compound & symmetry & case & method & lowest Γ-point phonon frequency excluding acoustic modes (imaginary reported as negative) [1/cm] \\
\hline
SbNbO4 & Cmc21 & +0.8% biaxial strain in the (001) plane & HSE06 & 64.77 \\